DFT results

monoclinic Ni2RhIr2 (space group C2/m) by r2SCAN => width of the spectral range with hyperbolic behavior 0.00 eV, C* (CIE L*C*h) 3, L* 90, a* -1, b* 2, smallest principal value of ħω_p 3.50 eV
orthorhombic WMo (space group Cmmm) by r2SCAN => width of the spectral range with hyperbolic behavior 0.00 eV, C* (CIE L*C*h) 2, L* 80.5, a* 0.00, b* 2, smallest principal value of ħω_p 7.88 eV
Ho2Ni2Al (space group Immm) by r2SCAN => width of the spectral range with hyperbolic behavior 0.00 eV, C* (CIE L*C*h) 2, L* 79, a* 0.00, b* 2, smallest principal value of ħω_p 2.81 eV
cubic CaLa3Te4 (space group Pm-3m) by r2SCAN+rVV10 => width of the spectral range with hyperbolic behavior 0.00 eV, C* (CIE L*C*h) 18, L* 41, a* 16, b* -9, smallest principal value of ħω_p 4.39 eV